Calculated properties

crystal	space group	functional	result
Sr2AsPF2	Pm	DFT-r2SCAN	unit cell volume 119.8 Å³; number of atoms in the cell 6; volume per atom 19.96 Å³
MoSbO4	I41md	r2SCAN+U	conventional cell volume (Z = 4) 288.0 Å³
HfLa2SrO6	P2_1/c	MACE-MPA-0 (machine-learned potential)	unit cell volume (20 atoms) 311.8 Å³
P2OSF4	P21/m	r2SCAN+rVV10	unit cell volume 264.3 Å³; number of formula units Z 2
IrLi3Ge	R3m	DFT-r2SCAN	volume of the unit cell (hexagonal axes) 207.8 Å³; number of formula units Z 3
HgMgLi2I6	R3	r2SCAN+rVV10	cell volume V (hexagonal axes) 987.9 Å³; number of formula units Z 3
Ba2CaAl2Sb4	C2/m	r2SCAN+rVV10	unit cell volume 577.8 Å³; number of atoms in the cell 18
LiInTe2	P3m1	MACE-MPA-0 (machine-learned potential)	unit cell volume (Z = 1) 135.0 Å³; volume per atom 33.74 Å³
In3Au3Pd2	P-62m	DFT-r2SCAN	unit cell volume 147.5 Å³; number of formula units Z 1
CrAg2O2	P-3m1	DFT-PBEsol	cell volume V (Z = 1) 63.50 Å³
Zn3Mg4O7	C2/m	DFT-r2SCAN	unit cell volume (28 atoms) 265.4 Å³
SiO7N2	R-3m	r2SCAN+rVV10	unit-cell volume (hexagonal axes, 120 atoms) 1460 Å³